We ran r2SCAN on hafnium tantalum antimonide (Hf3TaSb) (space group C2/m) and found that its volume of the unit cell (Z = 4) is 418.4 Å³ and its volume per atom is 20.92 Å³. We ran PET-OMAD-S (machine-learned potential) on silver lithium sulfide (AgLiS) (space group F-43m) and found that its unit cell volume (Z = 4) is 204.4 Å³. When TiV2O7 (space group Pa-3) is calculated with r²SCAN+U, the unit cell volume is 630.4 Å³, the number of atoms in the cell is 40 and the volume per atom is 15.76 Å³. When ClCs3F5Rh (space group Cm) is calculated with r²SCAN+rVV10, the volume of the unit cell is 459.8 Å³ and the number of formula units Z is 2. We ran r2SCAN on olivine-type Mg2S4Si and found that its cell volume V is 560.6 Å³ and its number of atoms in the cell is 28. We ran HSE06 on TiAuZn (space group P4mm) and found that its conventional cell volume (6 atoms) is 97.28 Å³ and its volume per atom is 16.21 Å³. When B3GaIn2N3P3 (space group P31m) is calculated with PBE, the unit cell volume (Z = 1) is 160.6 Å³ and the volume per atom is 13.39 Å³. When In2SeTe (space group Cm) is calculated with PET-OMat-S+D3(BJ) (machine-learned potential), the volume of the unit cell (24 atoms) is 775.5 Å³ and the volume per atom is 32.31 Å³. When FePdP (space group Pnma) is calculated with r2SCAN, the cell volume V (Z = 4) is 151.0 Å³. We ran r2SCAN on intermetallic CrAl (space group Pm-3m) and found that its unit cell volume is 29.03 Å³, its number of formula units Z is 1 and its volume per atom is 14.52 Å³. When BiSb (bismuth antimonide) (space group R3m) is calculated with AM05, the cell volume (hexagonal axes) is 198.0 Å³ and the number of atoms in the cell is 6. When Co11GeSi4 (space group Pm-3m) is calculated with PBE, the cell volume V (Z = 1) is 175.7 Å³.